| Formula | Space group | Method | Remark | Photon energy at which the absorption coefficient reaches 1 μm⁻¹ [eV] |
|---|---|---|---|---|
| Cd₂Br₅CN | Cm | r2SCAN+rVV10 with independent particles and HSE06's gap, where absorption reaches 1 per μm | by direct transitions alone, 0.44 eV above the indirect gap | 3.09 |
| antifluorite dirubidium selenide | - | r2SCAN+rVV10 with independent particles and HSE06's gap, where absorption reaches 1 per μm | by direct transitions alone, 0.35 eV above the indirect gap | 3.07 |